Simulation summary

crystal  space group  theory  remark  net moment per formula unit [μB]
Bi8BeIr7O32  P1, triclinic  r²SCANh  the magnetic order is undecided  1.00
RbNaZrF6  P4/nmm, tetragonal  r2SCAN  -  0.00
Li2Ca2Ta3O10  I4/mmm, tetragonal  r2SCAN  -  0.00
LiCdZn7GaSe2S8  P2_1, monoclinic  r2SCAN  -  0.00
Ba4CuO4  R-3m, rhombohedral  r2SCAN  -  0.00
Pb2NiTeO6  C2/m, monoclinic  r2SCAN  -  0.00
AgFe2IO6  R3  HISS  -  0.00
SrZn2AsP  P2_1/m, monoclinic  r2SCAN  -  0.00
Rh5InAl4  P4/mmm, tetragonal  r2SCAN  -  0.00
ErZrCo2  P4/mmm, tetragonal  HSE06  another spin order may be lower  4.47
ZnMo3O7  R3, rhombohedral  r²SCANh  -  0.00
TiCoSn  F-43m  PBE  -  0.8